Calculated properties

Q: What does r2SCAN+rVV10 give for amorphous Ga36Sn24In20Zn20 oxide (remark: a learned potential made the glass)?
A: The harmonic heat capacity (500 K) is 0.495 J/(g K) and the harmonic heat capacity (600 K) is 0.510 J/(g K).

Task: estimate the r2SCAN+rVV10 result for melt-quenched amorphous Ge17Se55S28 (remark: a learned potential made the glass).
Answer: harmonic heat capacity (500 K) 0.374 J/(g K) and harmonic heat capacity (600 K) 0.377 J/(g K)

Q: What does r2SCAN+rVV10 give for amorphous Zn44Ge30W20In6 oxide (remark: a learned potential made the glass)?
A: The harmonic heat capacity (500 K) is 0.492 J/(g K) and the harmonic heat capacity (600 K) is 0.510 J/(g K).

Q: What does r2SCAN+rVV10 give for amorphous Hf44Ba27Si20Al9 oxide (remark: a learned potential made the glass)?
A: The harmonic heat capacity (500 K) is 0.389 J/(g K) and the harmonic heat capacity (600 K) is 0.404 J/(g K).

Task: estimate the r2SCAN+rVV10 result for melt-quenched amorphous Ge35Si26Se39 (remark: a learned potential made the glass).
Answer: harmonic heat capacity (500 K) 0.378 J/(g K) and harmonic heat capacity (600 K) 0.382 J/(g K)

Q: What does r2SCAN+rVV10 give for melt-quenched amorphous Ge50Se50 (remark: a learned potential made the glass)?
A: The harmonic heat capacity (100 K) is 0.229 J/(g K), the harmonic heat capacity (150 K) is 0.274 J/(g K), the harmonic heat capacity (200 K) is 0.295 J/(g K), the harmonic heat capacity (250 K) is 0.307 J/(g K), the harmonic heat capacity (300 K) is 0.313 J/(g K) and the harmonic heat capacity (400 K) is 0.320 J/(g K).

Q: What does r2SCAN+rVV10 give for melt-quenched amorphous 76.7HfO2–19.7SiO2–3.6Al2O3 (mol%) (remark: a learned potential made the glass)?
A: The harmonic heat capacity (500 K) is 0.376 J/(g K) and the harmonic heat capacity (600 K) is 0.391 J/(g K).

Q: What does r2SCAN+rVV10 give for melt-quenched amorphous Ge39Sn8Te53 (remark: a learned potential made the glass)?
A: The harmonic heat capacity (500 K) is 0.234 J/(g K) and the harmonic heat capacity (600 K) is 0.235 J/(g K).

Task: estimate the r2SCAN result for a-Co64B26Ta10 (remark: a learned potential made the glass).
Answer: harmonic heat capacity (100 K) 0.181 J/(g K), harmonic heat capacity (150 K) 0.256 J/(g K), harmonic heat capacity (200 K) 0.304 J/(g K), harmonic heat capacity (250 K) 0.335 J/(g K), harmonic heat capacity (300 K) 0.356 J/(g K) and harmonic heat capacity (400 K) 0.382 J/(g K)

Task: estimate the r2SCAN+rVV10 result for amorphous Sn68In16Zn16 oxide (remark: a learned potential made the glass).
Answer: harmonic heat capacity (100 K) 0.163 J/(g K), harmonic heat capacity (150 K) 0.242 J/(g K), harmonic heat capacity (200 K) 0.303 J/(g K), harmonic heat capacity (250 K) 0.349 J/(g K), harmonic heat capacity (300 K) 0.382 J/(g K) and harmonic heat capacity (400 K) 0.424 J/(g K)

Q: What does r2SCAN+rVV10 give for melt-quenched amorphous Si70N19H11 (ρ = 2.304 g/cm³) (remark: a learned potential made the glass)?
A: The harmonic heat capacity (500 K) is 0.927 J/(g K) and the harmonic heat capacity (600 K) is 0.969 J/(g K).

Task: estimate the r2SCAN+rVV10 result for melt-quenched amorphous Si0.82Mg0.18O1.439N0.254 (remark: a learned potential made the glass; the cells have voids).
Answer: harmonic heat capacity (500 K) 0.984 J/(g K) and harmonic heat capacity (600 K) 1.05 J/(g K)

Task: estimate the r2SCAN+rVV10 result for melt-quenched amorphous 91.3HfO2–8.7Nb2O5 (mol%) (remark: a learned potential made the glass).
Answer: harmonic heat capacity (100 K) 0.122 J/(g K), harmonic heat capacity (150 K) 0.183 J/(g K), harmonic heat capacity (200 K) 0.231 J/(g K), harmonic heat capacity (250 K) 0.266 J/(g K), harmonic heat capacity (300 K) 0.293 J/(g K) and harmonic heat capacity (400 K) 0.327 J/(g K)

Q: What does r2SCAN+rVV10 give for melt-quenched amorphous Zn28.57Sn14.29O57.14 (remark: a learned potential made the glass)?
A: The harmonic heat capacity (100 K) is 0.201 J/(g K), the harmonic heat capacity (150 K) is 0.288 J/(g K), the harmonic heat capacity (200 K) is 0.355 J/(g K), the harmonic heat capacity (250 K) is 0.403 J/(g K), the harmonic heat capacity (300 K) is 0.438 J/(g K) and the harmonic heat capacity (400 K) is 0.482 J/(g K).